As measured, GeS3 (amorphous) has a density of 2.5 g/cm³. We ran r2SCAN+rVV10 on monoclinic GeS3 (space group #5) and found that its calculated density is 2.89 g/cm³, its energy relative to competing phases is 21 meV per atom and its cohesive energy E_c is 3.60 eV/atom.